Q: What does r2SCAN+U give for MnFe₃(PO₄)₄ (Pc)?
A: The calculated VBM–CBM gap is 1.95 eV.

Q: What does r²SCAN give for FeZn₃ (Pm-3m)?
A: The calculated VBM–CBM gap is 0.00 eV.

Task: estimate the r²SCAN result for SrCdGa₄O₈ (Imm2).
Answer: calculated VBM–CBM gap 2.89 eV

Task: estimate the HSE result for the random-alloy phase of Lu₁.₂₅Gd₀.₇₅O₃ (Ia-3).
Answer: calculated VBM–CBM gap 5.18 eV

Task: estimate the SCAN result for NaBe₄P₃ (R-3m).
Answer: calculated VBM–CBM gap 1.03 eV

Q: What does HSE give for NH4F (P63mc)?
A: The calculated VBM–CBM gap is 7.79 eV.

Task: estimate the HSE result for the (001) surface of TaMoB (Cmcm) (7.9 Å film).
Answer: calculated VBM–CBM gap 0.00 eV

Q: What does r2SCAN+rVV10 give for Sn₃VSe₃Te₅ (P3m1)?
A: The calculated VBM–CBM gap is 0.00 eV.